1. Heusler YAu2In (space group Fm-3m): DFT (r2SCAN) formation energy from the elements -0.77 eV per atom
2. Co1 Fe1 O5 P1 (space group Pnma), at 300 K: r2SCAN+U a-axis lattice thermal conductivity 2.7 W m⁻¹ K⁻¹, κ_ph ∥ b 5.0 W m⁻¹ K⁻¹, c-axis phonon thermal conductivity k_ph 3.0 W m⁻¹ K⁻¹
3. N4 Nb1 Zr3 (space group R3̄m), Mo-on-Nb substitution, 1 in 4: PET-MAD-S 1.6 (machine-learned potential) substitutional energy 1.92 eV
4. Co3 Ge5 La2 (space group Ibam): DFT (r2SCAN) Co–Ge nearest-neighbor distance 2.37 angstrom, La–Ge nearest-neighbor distance 2.98 angstrom